First-principles data

LaAgO₃ (#57) | r²SCAN | c-axis hole effective mass 1.6 m_e | hole mass along the b-axis 1.8 m_e | effective mass of holes in the a direction 8.3 m_e
Hf₄N (#64) | AM05 | density of states within about 0.2 eV of the Fermi energy 0.576 states/eV per atom
K₃VSi₂O₇ (#63) | r²SCAN+U | zz component of the V electric-field-gradient tensor in its principal axis system -7.80 ×10²¹ V/m² | η of the EFG at V 0.09 | V quadrupolar coupling magnitude 9.81 MHz | highest-frequency V NQR line 2.10 MHz | zz component of the Si electric-field-gradient tensor in its principal axis system 2.52 ×10²¹ V/m² | η of the EFG at Si 0.48
Mn(C₄H₄N₂)₂(SeCN)₂ (#12) | r²SCAN+rVV10 | largest local spin moment inside an integration sphere 4.10 Bohr magnetons
Co₂PdNi₃ (#10) | PBEsol | volume per atom 11 Å3/atom
PtTeS (#156) | r²SCAN+rVV10 | shear modulus μ 40.3 GPa | Young's modulus 99.9 GPa | lateral contraction ratio ν 0.24 | density ρ 9.37 g/cc | K 49.6 GPa | universal elastic anisotropy index 3.0
PbFAt (#129), isolated sheet, 1-layer | PBEsol | theoretical band gap 1.6 eV
C₂₀H₁₄O₁₀Zn (#2) | r²SCAN+rVV10 | ratio of bulk modulus to shear modulus 2.18 | P-wave velocity V_P 4.34 km/s | transverse wave speed c_T 2.32 km/s | average speed of sound 2.59 km/s | Debye temperature 368 K | lower limit of lattice thermal conductivity 1.1 W/m·K